Calculations on BaPtAuBiSb in No. 11 with r2SCAN+rVV10 yield an E_f of -0.7 eV atom⁻¹. Calculations on NaBaNpCl6 in No. 163 with HSE06 yield a calculated minimum vertical gap between the valence and conduction bands of 3.84 eV. With r2SCAN, we obtain for tetragonal scheelite bismuth vanadate in No. 88 a density of 7.06 g/cm³, a ΔE vs. competing phases of -61 meV/atom and a cohesive energy Ec of 5.17 eV atom⁻¹. In the lab, BiVO4 (pucherite, Pbcn) shows a density of 6.69 g/cm³. Calculations on Ba2In7Sn in No. 115 (-1.5% uniaxial strain along [110]) with r2SCAN yield a length of lattice vector a of 5.051 Å, a c-axis lattice parameter of 11.93 Å, a density of 6.532 g/cm³, a mean nearest-neighbor separation of 3.083 Å, a shortest Sn–neighbor distance in the first coordination shell of 2.975 Å and a maximum distance from Sn to its first-shell neighbors of 2.975 Å. With r2SCAN, we obtain for Tl2CdZnF6 in P4/mmm a shortest Zn–F distance of 1.94 Å, a shortest Cd–F distance of 2.15 Å and a shortest Tl–F distance of 2.94 Å. Calculations on ZrScSb in P4/nmm with HSE06 yield a near-Fermi-level density of states (DOS, window half-width ≈ 0.4 eV) of 0.686 states/eV per atom and an alloy formation enthalpy from the P4/nmm parent compounds Sc2Sb and Zr2Sb of 69.54 meV/atom. With r2SCAN+rVV10, we obtain for Y4Sb3Se in No. 65 an interband imaginary permittivity ε″ at 3 eV of 9.5 and an interband imaginary permittivity ε″ at 5 eV of 9.7. With r2SCAN+U, we obtain for Li3MoCl6 in No. 163 a Weiss constant θ of 0.44 K. With r2SCAN+rVV10, we obtain for I4/mmm In(101) on Fm-3m DyH2(110), fit 4 a separation work of 1.42 J m-2, a shortest interatomic distance across the interface of 3.16 Å and a contact potential difference Φ(film) − Φ(substrate) of 2.22 eV. Calculations on CsAgPb2Cl7 in No. 119 with r2SCAN+rVV10 yield a DOS at EF with SOC of 0.30 per eV per atom. With r2SCAN+rVV10, we obtain for Ca3Au2Sb2 in No. 12 a second-order elastic constant C46 of 0.0 GPa. Calculations on CoTi4(PO4)6 in No. 148 with r2SCAN+U yield an rms vibrational amplitude of oxygen in the c direction at 298 K of 0.099 Å and a root-mean-square displacement of oxygen perpendicular to the c axis at 298 K of 0.099 Å.